DFT results

CsRbCaMgSb<sub>2</sub> (Pm, no. 6), 2/2 superlattice by DFT (r2SCAN) → mean bond length at the Rb site for 9-fold coordination 3.964 Å, mean bond length at the Cs site for 9-fold coordination 4.030 Å